Computed values

- Ni4MgLaH7 (F-43m, no. 216): DFT-r2SCAN unit cell volume (Z = 4) 454.0 Å³, volume per atom 8.730 Å³
- MnPbO3 (Fd-3m, no. 227): r²SCAN+U+rVV10 unit cell volume 981.6 Å³, number of atoms in the cell 80, volume per atom 12.27 Å³